DFT results

At the r2SCAN level, hexagonal antiperovskite Ba3NSb shows a calculated E_g of 1.1 eV.